Crystal	Symmetry	Theory	Result
GaSiS3	#162	r²SCAN+rVV10	vibrational entropy at 50 K 10.0 J/(mol K); vibrational entropy at 100 K 36.0 J/(mol K); vibrational entropy at 200 K 87.5 J/(mol K); vibrational entropy at 298 K 127.5 J/(mol K); vibrational entropy at 600 K 207.5 J/(mol K); vibrational entropy at 1000 K 269.5 J/(mol K)
GaPtRh4	#65	DFT (r2SCAN)	energy above the ground-state hull 41 meV/atom; energy of cohesion 5.28 eV atom⁻¹; density of states at the Fermi energy 1.05 per eV per atom; unrenormalised electronic heat capacity coefficient 14.82 mJ/(mol K²); crystal density 13.35 g/cm^3; SOC-corrected formation energy -0.229 eV atom⁻¹
Mo2N3	#8	PBEsol+DMFT	Sommerfeld coefficient 0.465 mJ/(mol K²)
PtIr2CoLa6	#146	DFT (r2SCAN)	energy above the ground-state hull 93 meV/atom; energy of cohesion 5.42 eV atom⁻¹; density of states at the Fermi energy 0.67 per eV per atom; unrenormalised electronic heat capacity coefficient 15.9 mJ/(mol K²); crystal density 8.25 g/cm^3; SOC-corrected formation energy -0.565 eV atom⁻¹
Cu3Sr2O5	#65	PBEsol+DMFT	Sommerfeld coefficient 10.41 mJ/(mol K²)
Al4CuNi2Co	#166	DFT (r2SCAN)	energy above the ground-state hull 15 meV/atom; energy of cohesion 4.57 eV atom⁻¹; density of states at the Fermi energy 0.24 per eV per atom; unrenormalised electronic heat capacity coefficient 4.48 mJ/(mol K²); crystal density 6.04 g/cm^3
Ti3HfN	#31	DFT (r2SCAN)	energy above the ground-state hull 53 meV/atom; energy of cohesion 5.88 eV atom⁻¹; density of states at the Fermi energy 0.59 per eV per atom; unrenormalised electronic heat capacity coefficient 6.95 mJ/(mol K²); crystal density 7.18 g/cm^3; SOC-corrected formation energy -0.842 eV atom⁻¹
Y7Rh20B14	Fmmm	DFT (r2SCAN)	energy above the ground-state hull 4 meV/atom; energy of cohesion 6.25 eV atom⁻¹; density of states at the Fermi energy 0.35 per eV per atom; unrenormalised electronic heat capacity coefficient 34.4 mJ/(mol K²); crystal density 8.71 g/cm^3